Mn4Fe10O21 [C2/c] by r2SCAN+U → unit cell volume (Z = 4) 1422 Å³, volume per atom 10.16 Å³